silver (Ag) (No. 229) | LDA | unit cell volume 32.30 Å³ | number of atoms in the cell 2
SnGeSi6 (Cm) | r²SCAN | cell volume 351.7 Å³ | number of atoms in the cell 16
ScSbTe3 (No. 160) | PBE+D3(BJ) | unit-cell volume (hexagonal axes) 447.3 Å³ | number of atoms in the cell 15
GaScPN (I-4m2) | GGA-PBE | volume of the unit cell 238.4 Å³ | number of formula units Z 4
Al2PbBr6 (No. 146) | optPBE-vdW | conventional cell volume (hexagonal axes) 942.4 Å³ | number of atoms in the cell 27
ZrNbRe2 (No. 123) | mBEEF | unit-cell volume (4 atoms) 66.11 Å³
InGaNAs (Pmm2) | PET-OMat-S (machine-learned potential) | cell volume (4 atoms) 77.86 Å³
GeSi2O6 (No. 62) | r²SCAN | unit cell volume 303.8 Å³ | number of atoms in the cell 36